Computed values

Ag5 Br1 I4 [I4/mmm] was studied in optB88-vdW, where its cell volume equals 558.1 Å³, its number of formula units Z equals 2 and its volume per atom equals 27.91 Å³.

S5 Sn4 Te1 [Cm] was studied in r2SCAN+rVV10, where its cell volume equals 496.8 Å³ and its number of atoms in the cell equals 20.